First-principles data

CoPd2 [C2/m] by MEAM (force field) => unit cell volume 163.0 Å³, number of formula units Z 4